Simulation summary

| Crystal | Symmetry | Functional | ω_p [eV] | v_F,rms [×10⁵ m/s] | ρλ [×10⁻¹⁶ Ω m²] | Smallest intraband plasma frequency [eV] | ħω_p (max) [eV] | Resistivity scaling figure of merit ρλ for the best axis [×10⁻¹⁶ Ω m²] |
|---|---|---|---|---|---|---|---|---|
| YbCsS2 | No. 194 | r2SCAN+rVV10 | 0.58 | 0.95 | 185 | 0.06 | 0.71 | 125 |
| CuLaGeN | No. 129 | DFT (r2SCAN) | 4.25 | 7.43 | 21.7 | 2.09 | 4.99 | 16.5 |
| Cu3Hf | No. 59 | DFT (r2SCAN) | 4.40 | 4.60 | 12.3 | 3.82 | 5.29 | 8.36 |
| Al4Ru5Si | No. 123 | DFT (r2SCAN) | 6.91 | 6.00 | 7.19 | 6.04 | 7.31 | 6.48 |